DFT results

| formula | symmetry | functional | remark | result |
|---|---|---|---|---|
| In3Ga3Se5Te | Cm | PBE+D3(BJ) | - | volume of the conventional unit cell (Z = 2) 666.1 Å³; volume per atom 27.75 Å³ |
| barium titanium sulfide BaTiS3 | P4mm | SOGGA | doubtful | volume of the conventional unit cell 106.3 Å³; number of formula units Z 1 |
| Ti2RuFe | P4/mmm | MACE-MPA-0 (machine-learned potential) | - | volume of the conventional unit cell 55.35 Å³; number of formula units Z 1 |
| Nb-Co compound NbCo5 | P-62m | DFT (PBEsol) | - | volume of the conventional unit cell (Z = 1) 67.42 Å³ |